Calculated properties

compound  symmetry  theory  result
calcium bismuth selenide CaBi3Se6  P2_1/m  r2SCAN+rVV10  Bi 6s electron count per atom (filled states) 1.9; Bi 6s-band center vs. EF (occupied states) -10.24 eV; Bi 6p electron count per atom (filled states) 2.3; Se 4p electron count per atom (filled states) 4.7; Se 4p-band center vs. EF (occupied states) -2.03 eV
scandium titanium zinc nitride ScTi2ZnN  P4/mmm  r2SCAN  Sc 3d electron count per atom (filled states) 2.0; Sc 3d-band center vs. EF (occupied states) -2.10 eV; Ti 3d electron count per atom (filled states) 2.9; Ti 3d-band center vs. EF (occupied states) -1.82 eV; Zn 3d electron count per atom (filled states) 9.9; Zn 3d-band center vs. EF (occupied states) -7.01 eV
titanium indium gallium nitride Ti4InGaN2  P-6m2  r2SCAN  Ga 4s electron count per atom (filled states) 1.2; Ga 4s-band center vs. EF (occupied states) -6.37 eV; Ga 4p electron count per atom (filled states) 2.3; Ga 4p-band center vs. EF (occupied states) -2.96 eV; N 2p electron count per atom (filled states) 4.1; N 2p-band center vs. EF (occupied states) -5.65 eV
La2Pd2Ga intermetallic  C2/m  r2SCAN  La 5d electron count per atom (filled states) 2.1; La 5d-band center vs. EF (occupied states) -2.06 eV; La 4f electron count per atom (filled states) 0.2; La 4f-band center vs. EF (occupied states) -1.90 eV; Pd 4d electron count per atom (filled states) 9.2; Pd 4d-band center vs. EF (occupied states) -3.34 eV
Cu4TeS3  Pmn2_1  r2SCAN  S 3p electron count per atom (filled states) 4.9; S 3p-band center vs. EF (occupied states) -3.61 eV
SbP4O12  C2/c  r2SCAN  Sb 5s electron count per atom (filled states) 1.4; Sb 5s-band center vs. VBM (occupied states) -7.12 eV; Sb 5p electron count per atom (filled states) 1.2; Sb 5p-band center vs. VBM (occupied states) -6.89 eV; P 3p electron count per atom (filled states) 1.0; P 3p-band center vs. VBM (occupied states) -6.84 eV
scandium indium silicide Sc5In2Si  I4/mcm  r2SCAN  Sc 3d electron count per atom (filled states) 1.8; Sc 3d-band center vs. EF (occupied states) -1.35 eV; In 5s electron count per atom (filled states) 1.3; In 5s-band center vs. EF (occupied states) -5.87 eV; In 5p electron count per atom (filled states) 2.8; In 5p-band center vs. EF (occupied states) -1.83 eV
SrIrZn2Ga intermetallic  P4/mmm  r2SCAN  Ga 4p electron count per atom (filled states) 2.8; Ga 4p-band center vs. EF (occupied states) -3.05 eV
chromium titanium tantalum oxide CrTiTaO6  P4_2nm  r2SCAN+U  Cr 3d electron count per atom (filled states) 4.0; Cr 3d-band center vs. VBM (occupied states) -2.14 eV; Ti 3d electron count per atom (filled states) 1.8; Ti 3d-band center vs. VBM (occupied states) -4.06 eV; Ta 5d electron count per atom (filled states) 2.3; Ta 5d-band center vs. VBM (occupied states) -4.63 eV
scandium magnesium chromium carbide Sc2MgCrC  P4/mmm  r2SCAN  Sc 3d electron count per atom (filled states) 1.9; Sc 3d-band center vs. EF (occupied states) -1.76 eV; Cr 3d electron count per atom (filled states) 5.0; Cr 3d-band center vs. EF (occupied states) -2.34 eV; C 2p electron count per atom (filled states) 3.5; C 2p-band center vs. EF (occupied states) -3.43 eV
InVO4  Cmcm  r2SCAN  O 2p electron count per atom (filled states) 4.8; O 2p-band center vs. VBM (occupied states) -1.95 eV
LaZnGeF  P4/nmm  r2SCAN  La 5d electron count per atom (filled states) 1.7; La 5d-band center vs. EF (occupied states) -4.12 eV; La 4f electron count per atom (filled states) 0.2; La 4f-band center vs. EF (occupied states) -2.84 eV; Zn 3d electron count per atom (filled states) 9.9; Zn 3d-band center vs. EF (occupied states) -7.85 eV
SrCuAu4In2 intermetallic  R-3m  r2SCAN  Cu 3d electron count per atom (filled states) 9.8; Cu 3d-band center vs. EF (occupied states) -2.38 eV; Au 5d electron count per atom (filled states) 9.7; Au 5d-band center vs. EF (occupied states) -4.73 eV; In 5s electron count per atom (filled states) 1.4; In 5s-band center vs. EF (occupied states) -5.79 eV
francium lanthanum manganese selenide FrLaMnSe3  Cmcm  r2SCAN+rVV10  La 5d electron count per atom (filled states) 1.8; La 4f electron count per atom (filled states) 0.2; La 4f-band center vs. VBM (occupied states) -0.99 eV; Mn 3d electron count per atom (filled states) 5.4; Mn 3d-band center vs. VBM (occupied states) -2.52 eV; Se 4p electron count per atom (filled states) 4.9
Ti2V2Zn  I4/mmm  r2SCAN  Ti 3d electron count per atom (filled states) 3.0; Ti 3d-band center vs. EF (occupied states) -1.40 eV; V 3d electron count per atom (filled states) 4.0; V 3d-band center vs. EF (occupied states) -1.53 eV; Zn 3d electron count per atom (filled states) 9.9; Zn 3d-band center vs. EF (occupied states) -7.19 eV
holmium copper tungsten oxide HoCuW2O8  P2/c  r2SCAN  Ho 5d electron count per atom (filled states) 1.1; Ho 5d-band center vs. VBM (occupied states) -5.82 eV; Cu 3d electron count per atom (filled states) 9.7; Cu 3d-band center vs. VBM (occupied states) -0.80 eV; W 5d electron count per atom (filled states) 3.1; W 5d-band center vs. VBM (occupied states) -6.65 eV
calcium actinium uranium arsenide Ca3Ac2UAs6  C2/m  r2SCAN+rVV10  As 4s electron count per atom (filled states) 1.6; As 4s-band center vs. VBM (occupied states) -9.38 eV; As 4p electron count per atom (filled states) 4.0; As 4p-band center vs. VBM (occupied states) -1.38 eV
calcium rhodium phosphide CaRh2P2  P-3m1  r2SCAN  Rh 4d electron count per atom (filled states) 8.4; Rh 4d-band center vs. EF (occupied states) -3.37 eV; P 3p electron count per atom (filled states) 3.7; P 3p-band center vs. EF (occupied states) -4.42 eV
bismuth chromium sulfide BiCrS2  P2/c  r2SCAN  S 3p electron count per atom (filled states) 4.7; S 3p-band center vs. EF (occupied states) -3.64 eV
CuGe13Si17P  Pm  r2SCAN  Si 3p electron count per atom (filled states) 2.7; Si 3p-band center vs. EF (occupied states) -4.27 eV; P 3p electron count per atom (filled states) 3.9; P 3p-band center vs. EF (occupied states) -3.71 eV
strontium gallium germanide SrGaGe  P6_3/mmc  r2SCAN  Ga 4s electron count per atom (filled states) 1.2; Ga 4s-band center vs. EF (occupied states) -6.87 eV; Ga 4p electron count per atom (filled states) 2.4; Ga 4p-band center vs. EF (occupied states) -3.12 eV; Ge 4s electron count per atom (filled states) 1.4; Ge 4s-band center vs. EF (occupied states) -8.89 eV
lanthanum zirconium fluoride LaZr2F11  Ibam  r2SCAN  La 5d electron count per atom (filled states) 0.8; La 5d-band center vs. VBM (occupied states) -2.21 eV; La 4f electron count per atom (filled states) 0.2; La 4f-band center vs. VBM (occupied states) -1.45 eV; Zr 4d electron count per atom (filled states) 1.4; Zr 4d-band center vs. VBM (occupied states) -2.78 eV
SrLa3Zn4  P4/mmm  r2SCAN  La 5d electron count per atom (filled states) 2.8; La 5d-band center vs. EF (occupied states) -1.59 eV; La 4f electron count per atom (filled states) 0.2; La 4f-band center vs. EF (occupied states) -0.88 eV; Zn 3d electron count per atom (filled states) 10; Zn 3d-band center vs. EF (occupied states) -7.21 eV
ZnSn(SO4)2  R-3  r2SCAN  S 3p electron count per atom (filled states) 1.2; S 3p-band center vs. VBM (occupied states) -6.26 eV; O 2p electron count per atom (filled states) 4.9; O 2p-band center vs. VBM (occupied states) -3.02 eV